We ran r2SCAN on monoclinic SrNiIn in C2/m, #12 and found that its E_hull is 44 meV/atom, its E_coh is 3.28 eV atom⁻¹, its electronic density of states at the Fermi level N(E_F) is 0.53 per eV per atom, its bare Sommerfeld coefficient is 3.72 mJ/(mol K²) and its density is 5.80 g/cm^3.
We ran PBEsol on zircon-type TiSiO₄ and found that its directionally averaged linear coefficient of thermal expansion (CTE) at room temperature is 4.101 ppm/°C, its overall Grueneisen parameter (T = 300 K) is 1.018, its isobaric heat capacity at room temperature is 100.38 J/(mol K) and its standard entropy at 298.15 K is 82.98 J/(mol K).